First-principles data

DFT (r2SCAN) run on B4 Nb3 in Immm, #71 finished: mass density = 7.30 g cm⁻³, decomposition energy ΔEd (compound minus competing phases) = -6 meV/atom, cohesive energy per atom = 7.13 eV atom⁻¹, D(EF) = 0.28 per eV per atom [measured: density = 7.3 g/cm³]
PBEsol+DMFT at 600 K with a fixed double counting run on Mn4 Si1 in I4/m, #87, double counting: fixed, kelvin: 600 finished: minimum of the magnetic-ion character at the VBM and at the CBM (DMFT, 0 if gapless or if the gap is set by a wide band) = 0.0 %
DFT-PBEsol run on copper(II) fluoride, atomically thin sheet, biaxial in-plane strain ε = +1.2% finished: largest local magnetic moment (spin contribution) = 0.000 Bohr magnetons
PET-OMAD-S (machine-learned potential) run on CdHgSSe in P3m1 finished: bulk modulus B = 54 GPa